Within HSEsol, monoclinic Ta2CuAgAl2 (space group C2/m) is found to have a unit cell volume of 180.5 Å³ and a number of formula units Z of 2. Within hybrid DFT (HSE06), tetragonal CrNi4 (space group I4/m) is found to have a unit cell volume (Z = 2) of 104.3 Å³ and a volume per atom of 10.43 Å³. Within DFT (r2SCAN), hexagonal TbAuIn (space group P-62m) is found to have a unit cell volume (9 atoms) of 205.3 Å³. Within DFT (r2SCAN), AuZn5 (space group P21/m) is found to have a unit cell volume of 178.7 Å³ and a number of formula units Z of 2. orthorhombic Pb2CdSnS4 (space group Cmmm) was studied in PET-MAD-S 1.6 (machine-learned potential), where its unit cell volume equals 395.6 Å³ and its number of atoms in the cell equals 16. Within DFT (r2SCAN), trigonal ZrSi5C6 (space group P3m1) is found to have a unit cell volume of 135.2 Å³ and a number of formula units Z of 1. Within DFT (r2SCAN), hexagonal Mn3Ir (space group P6_3/mmc) is found to have a unit cell volume of 113.0 Å³ and a number of formula units Z of 2. orthorhombic NiPd6In5 (space group Immm) was studied in DFT (r2SCAN), where its unit cell volume equals 400.3 Å³ and its number of atoms in the cell equals 24. bertrandite Be4Si2O7(OH)2 was studied in revPBE+D3, where its unit cell volume equals 593.6 Å³, its number of formula units Z equals 4 and its volume per atom equals 8.730 Å³. Within DFT (r2SCAN), rhombohedral LuTi5Pt5AuGe6 (space group R3m) is found to have a unit cell volume (hexagonal axes) of 960.7 Å³ and a number of formula units Z of 3. Within TM, monoclinic Hf2TiTe3H6 (space group Cm) is found to have a unit cell volume of 309.8 Å³, a number of atoms in the cell of 24 and a volume per atom of 12.91 Å³. Within BLYP, wolframite-type MgMoO4 is found to have a unit cell volume (Z = 2) of 138.4 Å³.